{"formula": "PdIBr", "sg": "P21/c", "xc": "r2SCAN+rVV10", "conventional cell volume [Å³]": 353.9, "number of atoms in the cell": 12}
{"formula": "AlGeBi", "sg": "I4/mmm, #139", "xc": "r2SCAN+rVV10", "conventional cell volume (Z = 4) [Å³]": 294.4}